Simulation summary

Within r2SCAN+rVV10, RbInP2Se6 (P-1) is found to have an electric field gradient (EFG) V_zz at rubidium nuclei of 3.23 ×10²¹ V/m², an EFG asymmetry parameter η at the Rb site of 0.65, a magnitude of C_Q(Rb) of 10.4 MHz, a highest pure quadrupole resonance frequency of rubidium of 5.57 MHz, an electric field gradient (EFG) V_zz at indium nuclei of 2.37 ×10²¹ V/m² and an EFG asymmetry parameter η at the In site of 0.71. ordered Hf0.25Zr0.75C (Pm-3m) was studied in PBEsol with spin–orbit coupling, where its plasma energy ħω_p equals 3.1 eV, its RMS Fermi speed equals 0.60 ×10⁶ m/s, its electron–phonon coupling-weighted log-average phonon energy ħω_log equals 42 meV, its Allen–Dynes root-mean-square phonon frequency ω_2 equals 52 meV, its λ⟨ω²⟩ equals 440 meV² and its median phonon energy weighted by α²F(ω)/ω equals 57 meV.